{"compound": "Sc2TiN3", "space_group": "I4/mmm", "method": "r2SCAN+rVV10", "conventional cell volume (Z = 2) [Å³]": 127.2, "volume per atom [Å³]": 10.60}
{"compound": "AgNi3Ru2", "space_group": "P4/mmm", "method": "HSE12s", "volume of the unit cell (6 atoms) [Å³]": 74.74, "volume per atom [Å³]": 12.46}
{"compound": "CuAu", "space_group": "I41/amd", "method": "DFT (r2SCAN)", "unit cell volume [Å³]": 117.1, "number of atoms in the cell": 8}
{"compound": "chalcopyrite magnesium germanium arsenide", "method": "MACE-MPA-0 (machine-learned potential)", "cell volume [Å³]": 410.2, "number of atoms in the cell": 16}